The H_i defect in PbUO4 (Pbcm) (under the most favorable growth conditions for the defect) was studied in r2SCAN with HSE06 band edges, where its formation energy with Fermi level at valence band top (charge +1) equals -1.37 eV and its formation energy with Fermi level at valence band top (charge 0) equals 0.38 eV.
NiRhZn6 (Fmmm) was studied in r²SCAN, where its reflectance (450 nm) equals 52 %, its reflectance (550 nm) equals 59 %, its reflectance (633 nm) equals 66 % and its reflectance (650 nm) equals 67 %.
The (110) face of SbS2 (C2/m) (terminated by Sb over SbS, from the bulk band edges) was studied in r2SCAN+rVV10, where its surface electron affinity equals 3.66 eV.
ordered Hf0.5Zr0.5S3 (Pm) was studied in r2SCAN+SOC, where its undoped conductivity over relaxation time (900 K) equals 0.0020 ×10¹⁸ per Ω m s.
Within r²SCAN, Sc3S2 (R-3c) is found to have a states at the Fermi level per eV per atom of its element (Sc 3d) of 1.01 and a states at the Fermi level per eV per atom of its element (S 3p) of 0.067.
TbCuIn (P-62m) was studied in r²SCAN (remark: 4f levels left out), where its calculated band gap equals 0.00 eV.
K2ScCrO4 (P2/m) was studied in r2SCAN+U, where its field gradient Vzz (Sc) equals 3.72 ×10²¹ V/m², its field gradient's asymmetry (Sc) equals 0.19, its quadrupole coupling size (Sc) equals 19.8 MHz, its highest NQR line (Sc) equals 4.23 MHz, its field gradient Vzz (Cr) equals 1.41 ×10²¹ V/m² and its field gradient's asymmetry (Cr) equals 0.28.
inverse Heusler Fe2NiSi was studied in r²SCAN, where its highest mode slope equals 3.1 cm-1/GPa, its highest mode Gruneisen parameter equals 1.96, its least Gruneisen parameter of modes from 50 cm-1 equals 1.9 and its bulk modulus equals 210 GPa.
Within PET-OMat-S (machine-learned potential), Ti3N4 (Pnma) is found to have a lowest optical phonon at the zone centre (negative if imaginary) of -39.62 cm⁻¹.
Within r²SCAN, Ti2N2Se (P6_3/mmc) is found to have a net moment of 0.00 μB/atom.
ScFe2Al10 (Cmcm) was studied in r²SCAN, where its volume equals 14.9 Å³/atom.
Ni5Si (Cm) was studied in r²SCAN, where its volume equals 10.5 Å³/atom.